SrMgAg (space group Pnma, orthorhombic); PBE; net moment m per formula unit: 0.00 Bohr magnetons